First-principles data

Task: estimate the r²SCAN result for Ni15PdAl4 (space group P4/mmm).
Answer: E_hull 39 meV per atom, E_coh 4.73 eV/atom, N(EF) 0.63 per eV per atom, unrenormalised electronic heat capacity coefficient 29.4 mJ/(mol K²) and mass density 8.17 g/cm³

Q: What does PBEsol+DMFT give for IrNi₄ (space group I4/m)?
A: The γ is 36.150 mJ/(mol K²).

Q: What does r²SCAN give for Mg₅TiRh₆ (space group Cmmm)?
A: The E_hull is 0.0 meV per atom, the E_coh is 4.45 eV/atom, the N(EF) is 0.41 per eV per atom, the unrenormalised electronic heat capacity coefficient is 11.5 mJ/(mol K²) and the mass density is 7.43 g/cm³.

Q: What does r²SCAN give for Ba₂NiZn₄ (space group I4/mmm)?
A: The E_hull is 86 meV per atom, the E_coh is 2.23 eV/atom, the N(EF) is 0.70 per eV per atom, the unrenormalised electronic heat capacity coefficient is 11.55 mJ/(mol K²) and the mass density is 5.23 g/cm³.

Task: estimate the PBEsol+DMFT result for Zr₄Mn₃Rh (space group P4/mmm).
Answer: γ 59.096 mJ/(mol K²)

Task: estimate the r²SCAN result for LaNiPdGa (space group P-3m1).
Answer: E_hull 43 meV per atom, E_coh 4.55 eV/atom, N(EF) 0.56 per eV per atom, unrenormalised electronic heat capacity coefficient 5.28 mJ/(mol K²) and mass density 7.96 g/cm³

Task: estimate the r²SCAN result for L12 TiAl3 (space group Pm-3m).
Answer: average linear thermal expansion coefficient at 300 K 10.75 ppm/K, Grüneisen γ(300 K) 1.573, Cp(300 K) 90.00 J/(mol K) and entropy at 298.15 K 88.36 J/(mol K)
Measurements on TiAl3 (I4/mmm) find a linear thermal expansion coefficient of 13.5 10⁻⁶/K. Measurements on TiAl3 (γ, I4/mmm) find a standard entropy of 94.6 J/(mol K) (298 K). Measurements on TiAl3 (I4/mmm) find a heat capacity of 98.38 J/(mol K) (298 K).

Task: estimate the r²SCAN result for CaPdGa₄ (space group Cmcm).
Answer: E_hull 45 meV per atom, E_coh 3.44 eV/atom, N(EF) 0.30 per eV per atom, unrenormalised electronic heat capacity coefficient 4.26 mJ/(mol K²) and mass density 6.39 g/cm³